Computed values

Calculations on an interstitial helium atom in monoclinic Ni3PdSi4 (P21/m, no. 11) with r²SCAN (remark: in a cell of 32 atoms) yield a He binding energy (one added atom) of -3.31 eV and a relaxation volume of one He interstitial of 6.3 Å^3.